DFT results

| crystal | theory | remark | harmonic specific heat at 100 K [J g⁻¹ K⁻¹] | harmonic specific heat at 150 K [J g⁻¹ K⁻¹] | harmonic specific heat at 200 K [J g⁻¹ K⁻¹] | harmonic specific heat at 250 K [J g⁻¹ K⁻¹] | harmonic specific heat at room temperature [J g⁻¹ K⁻¹] | harmonic specific heat at 400 K [J g⁻¹ K⁻¹] |
|---|---|---|---|---|---|---|---|---|
| glassy Si0.62Al0.38O1.81 | r²SCAN+rVV10 | a learned potential made the glass | 0.264 | 0.421 | 0.554 | 0.664 | 0.756 | 0.894 |